Simulation summary

At the DFT (r2SCAN) level, LaIrGeSi₂ [I4mm, no. 107] shows an unscreened Drude plasma energy of 3.65 eV, a lowest plasmon energy of 16.28 eV, a percentage of solar radiation absorbed by an opaque slab of 46 %, a fraction of daylight transmitted by a 10-nm-thick film of 24 %, a hyperbolic bandwidth of 0.00 eV and a mean ε2 over 800–2500 nm (interband only, no Drude term) of 28.